Computed values

## chalcopyrite CdSiAs2 in I-42d, No. 122
PBEsol, harmonic results
top of the phonon spectrum calculated with PBEsol: 400 cm⁻¹
largest imaginary phonon frequency from PBEsol (shown as negative, 0 if none): 0 cm⁻¹
lowest zone-centre optic phonon wavenumber calculated with PBEsol (negative when imaginary): 45 cm⁻¹
PBEsol harmonic phonon heat capacity CV at 298 K: 90.8 J/(mol K)